amorphous 29.1Ta2O5·28.3La2O3·42.5HfO2 was studied in r2SCAN with HSE06's shift (remark: a learned potential made the glass), where its calculated band gap energy by the Tauc method equals 5.06 eV and its n (λ = 633 nm) equals 2.075.
orthorhombic Al5P3Se3 (Pmm2) was studied in LDA, where its heat of formation equals -0.70 eV/atom.
Within r2SCAN+rVV10, orthorhombic LiIn3AlAs3Se2 (Imm2) is found to have a bulk modulus of 51 GPa.
Within r2SCAN+rVV10, Cd2IBr3 (C2/m) is found to have a mean Bader basin volume V_Bader of Cd of 17.3 Å³, a mean Bader basin volume V_Bader of I of 41.9 Å³ and a mean Bader basin volume V_Bader of Br of 35.7 Å³.